Simulation summary

GeSi3C3Sn (Cm) | vdW-DF3-opt1 | unit-cell volume: 222.3 Å³ | number of formula units Z: 2
intermetallic ThAg₈Al₄ (I4/mmm, No. 139) | r2SCAN meta-GGA | unit-cell volume (26 atoms): 464.4 Å³ | volume per atom: 17.86 Å³
Ba₃N₉ScTi₃Y₂ (C2/c, No. 15) | HSEsol | unit-cell volume: 1068 Å³ | number of formula units Z: 4
GeLi₄O₆Si (Cm, No. 8) | rigid-ion Morse (force field) | unit-cell volume: 252.7 Å³ | number of formula units Z: 2
zinc-blende CdS (F-43m) | PET-OMAD-S (machine-learned potential) | unit-cell volume (Z = 4): 197.9 Å³ | volume per atom: 24.74 Å³
Ni₂Pd₃B (nickel palladium boride) (P4₃32, No. 212) | r2SCAN meta-GGA | unit-cell volume (24 atoms): 298.6 Å³
C8H9N3O2Se2 (P-1) | DFT-LDA | unit-cell volume: 479.4 Å³ | number of atoms in the cell: 48
TiNbSnC (titanium niobium tin carbide) (P6₃mc, No. 186) | r2SCAN meta-GGA | unit-cell volume (Z = 2): 122.1 Å³
Sr₃Ga₂O₆ (strontium gallium oxide) (I4/mmm, No. 139) | SCAN+rVV10 | unit-cell volume: 297.4 Å³ | number of atoms in the cell: 22
intermetallic Fe₇Al₃ (C2/m, No. 12) | r2SCAN meta-GGA | unit-cell volume (20 atoms): 246.2 Å³
SnSi₃ (tin silicide) (P6̄m2, No. 187) | HSE06 hybrid DFT | unit-cell volume: 187.4 Å³ | number of formula units Z: 2
intermetallic LiV₃Os₄ (Im3̄m, No. 229) | r2SCAN meta-GGA | unit-cell volume (Z = 2): 210.6 Å³ | volume per atom: 13.16 Å³
SrBeI4 (P21/c) | r²SCAN+rVV10 | unit-cell volume: 878.9 Å³ | number of atoms in the cell: 24
ZrNbN₂ (zirconium niobium nitride) (I4₁/amd, No. 141) | DFT-LDA | unit-cell volume: 175.3 Å³ | number of atoms in the cell: 16
LaPtGaSi (lanthanum platinum gallium silicide) (Cmcm, No. 63) | DFT-LDA | unit-cell volume (Z = 4): 315.3 Å³
Hf2Ni4ZnGa (P312) | DFT (PBEsol) | unit-cell volume (24 atoms): 332.3 Å³
intermetallic Co₈Cu (I4/mmm, No. 139) | r2SCAN meta-GGA | unit-cell volume (18 atoms): 195.8 Å³
Zn₂NiO₄ (zinc nickel oxide) (Imma, No. 74) | DFT (PBE) | unit-cell volume: 295.1 Å³ | number of formula units Z: 4 | volume per atom: 10.54 Å³
intermetallic La₃Ag (P4/mmm, No. 123) | r2SCAN meta-GGA | unit-cell volume: 129.0 Å³ | number of formula units Z: 1
YFe₂Si₂ (yttrium iron silicide) (I4/mmm, No. 139) | r2SCAN meta-GGA | unit-cell volume (10 atoms): 156.0 Å³
HfTi2TaO8 (Imm2) | MACE-MPA-0 (machine-learned potential) | unit-cell volume: 278.8 Å³ | number of formula units Z: 2
intermetallic IrMn (P4/mmm, No. 123) | DFT-LDA | unit-cell volume: 24.37 Å³ | number of formula units Z: 1 | volume per atom: 12.18 Å³
As₂Ga₆P₃Sb (Pmm2, No. 25) | r2SCAN meta-GGA | unit-cell volume (12 atoms): 268.5 Å³
CaP (calcium monophosphide) (Fm3̄m, No. 225) | r2SCAN meta-GGA | unit-cell volume: 200.8 Å³ | number of formula units Z: 4 | volume per atom: 25.10 Å³
intermetallic ZrRhPdAg (Pmmm, No. 47) | HSE12 | unit-cell volume (4 atoms): 64.58 Å³
Ba₄Ta₂O₉ (barium tantalum oxide) (P6₃/m, No. 176) | DFT (PBEsol) | unit-cell volume: 525.5 Å³ | number of formula units Z: 2
CsKHfF₆ (cesium potassium hafnium fluoride) (P312, No. 149) | MS-PBEl | unit-cell volume (9 atoms): 223.4 Å³ | volume per atom: 24.83 Å³
LiSrBi₂Br (lithium strontium bismuth bromide) (Cmcm, No. 63) | r²SCAN+rVV10 | unit-cell volume: 596.6 Å³ | number of atoms in the cell: 20
Al₇BN₈ (P3m1, No. 156) | r2SCAN meta-GGA | unit-cell volume: 156.8 Å³ | number of formula units Z: 1
Rb2NaNbSe4 (I-42m) | HSE06 hybrid DFT | unit-cell volume (16 atoms): 527.5 Å³
B2 AlCo (Pm-3m) | DFT-LDA | unit-cell volume: 21.95 Å³ | number of atoms in the cell: 2 | volume per atom: 10.97 Å³
GeInO₆Ta (P312, No. 149) | r2SCAN meta-GGA | unit-cell volume: 102.3 Å³ | number of formula units Z: 1